Simulation summary

formula & space group & system & theory & remark & result \\
\hline
zinc oxide & - & interstitial H diffusion, 1+ charge state & HSE06 & - & migration energy (E_m) for three-dimensional transport 0.74 eV \\
K2CuAs & Cmcm & Cu migration by the vacancy mechanism, charge: 1, path: the easiest & HSE06 on a learned potential's paths & - & diffusion barrier 1.13 eV \\
indium oxide & - & interstitial W diffusion, bixbyite, 4+ charge state & HSE06 & In r2SCAN a form with the displaced host atom further from the guest, or the host further rearranged, lies up to 1.2 eV below the lowest compact form; If the spin changes on the way, to 2 unpaired electrons, the barrier in r2SCAN could be as low as 1.58 eV; If the spin changes on the way, to 2 unpaired electrons, the barrier in HSE06 could be as low as 1.50 eV; this method missed its lab check & migration energy barrier for 3D percolation 1.92 eV \\
La2O3 & P-3m1 & Ge migration by the vacancy mechanism, hexagonal, on La's site, paired with a vacancy of La, charge -2 & r2SCAN & The lowest form's or the saddle's largest moves, in the smaller cell and then in HSE06, add up to over 0.8 Å, so HSE06's value is less sure & migration energy for two-dimensional diffusion in the (0 0 1) plane 2.04 eV; highest transition state energy for dopant hopping 2.04 eV; upper bound on the 3D migration barrier 3.08 eV \\
orthorhombic hafnium oxide & Pca2₁ & interstitial La diffusion, polar orthorhombic, 3+ charge state & HSE06 & In r2SCAN a form with the displaced host atom further from the guest, or the host further rearranged, lies up to 0.3 eV below the lowest compact form; The r2SCAN search in 96 sites also met a path whose top is at only about 2.9 eV & ΔE_m ([0 0 1] direction) 3.32 eV \\
gallium nitride & - & interstitial Fe diffusion, 2+ charge state, unpaired electrons: 4 & r2SCAN & this method missed its lab check & barrier height for (0 0 1) in-plane migration 0.98 eV \\
BAs & - & Sn migration by the interstitial mechanism, zinc-blende, charge 0 & RPA+ on HSE06's orbitals & The program warned of gap_may_close; this method missed its lab check & migration energy barrier for 3D percolation 2.74 eV \\
titanium dioxide & - & interstitial He diffusion, anatase, neutral charge state & r2SCAN & this method missed its lab check & migration energy barrier for 3D percolation 0.20 eV \\
bixbyite lutetium oxide & - & O diffusion via vacancies, ion charge: -2, path: the easiest & HSE06 on a learned potential's paths & - & diffusion barrier 1.05 eV \\
indium phosphide & - & interstitial Ga diffusion, 3+ charge state & CCSD(T) embedded in RPA+ & - & migration energy barrier for 3D percolation 1.50 eV \\
Y3Al5O12 & - & Na migration by the interstitial mechanism, garnet, charge +1 & r2SCAN & this method missed its lab check & barrier height for migration in the [1 1̄ 1] direction 0.43 eV \\
ZnS & F-43m & Cl migration by the vacancy mechanism, zinc-blende, on S's site, paired with a vacancy of S, charge +3 & HSE06 & The guest and the vacancy have formal charges of one sign, so they may repel, and be kept together only by the definition & migration energy (E_m) for three-dimensional transport 1.52 eV; highest transition state energy for dopant hopping 0.68 eV \\